Computed values

AgCuCdSiS4 (space group Pc) | r2SCAN+rVV10 | unit cell volume (16 atoms): 325.1 Å³
ScPtSn (space group F-43m) | PBEsol | cell volume V (12 atoms): 254.9 Å³
orthorhombic Co3 Y1 (space group Cmcm) | r2SCAN | volume of the conventional unit cell (48 atoms): 705.1 Å³
triclinic Al1 As4 Ga1 In4 P2 (space group P1) | r2SCAN | conventional cell volume (Z = 1): 306.4 Å³ | volume per atom: 25.54 Å³
trigonal C6 Nb3 Si2 Ti1 (space group P3m1) | r2SCAN | cell volume (12 atoms): 153.1 Å³
hexagonal sodium metaborate (space group P6₃/m) | r2SCAN | unit cell volume: 312.0 Å³ | number of formula units Z: 6
tetragonal In1 Sn5 Y8 (space group I4̄) | r2SCAN | unit-cell volume (Z = 2): 806.1 Å³
tetragonal Sn1 Te1 Zr1 (space group P4/nmm) | r2SCAN+rVV10 | cell volume V (6 atoms): 145.9 Å³